First-principles data

Crystal & Symmetry & Functional & Remark & Result \\
\hline
ZrIrAl & P6_3/mmc & DFT-PBEsol & doubtful: the cell is unstable against strain in DFT & elastic constant C11 165.1 GPa; elastic constant C12 266.6 GPa; elastic constant C13 102.5 GPa; elastic constant C33 284.4 GPa; elastic constant C44 30.26 GPa \\
MgFe2O4 & Imma & revPBE+D3 & D3 may have made this false; in the model cell's axes, which needn't be the real crystal's & elastic constant C11 253 GPa; elastic constant C12 97.9 GPa; elastic constant C13 111 GPa; elastic constant C33 231 GPa; elastic constant C44 87.0 GPa; elastic constant C66 53.7 GPa \\